First-principles data

TM gives Hf2Sn2S5Se3 in P3m1 an electron effective mass m* of 0.53 m_0.

r²SCAN+rVV10 gives BeTe in Fm-3m a cell volume per atom of 19.2 Å3/atom.